Computed values

| crystal | space group | functional | result |
|---|---|---|---|
| Nb2AuC | P63/mmc | PBEsol+DMFT | γel 5.612 mJ/(mol K²) |
| intermetallic NdPt5 | P6/mmm, no. 191 | r2SCAN meta-GGA | vibrational entropy at 50 K 46.2 J/(mol K); vibrational entropy at 100 K 113.4 J/(mol K); vibrational entropy at 200 K 204.6 J/(mol K); vibrational entropy at 298 K 261.6 J/(mol K); vibrational entropy at 600 K 364.8 J/(mol K); vibrational entropy at 1000 K 441.0 J/(mol K) |